Calculated properties

We ran optB88-vdW on HfZrAsP [P63mc] and found that its density of states within about 0.4 eV of the Fermi level is 0.279 states/eV per atom.

We ran r²SCAN + spin-orbit coupling on holes in Rb2SiAs2 [Ibam] and found that its highest power factor over relaxation time (with a coefficient of at least 100 microvolt per K, 300 K) is 5.8 ×10¹⁰ W/(m K² s).